DFT results

Formula & Theory & Hole barrier from BaGeF$_{6}$ into Ag$_{2}$BaSnS$_{4}$ [eV] & Electron barrier from Ag$_{2}$BaSnS$_{4}$ into BaGeF$_{6}$ [eV] \\
\hline
R-3m BaGeF$_{6}$ (10-10) on I222 Ag$_{2}$BaSnS$_{4}$ (001) & r²SCAN+rVV10 with HSE06 band edges & -6.07 & 1.16 \\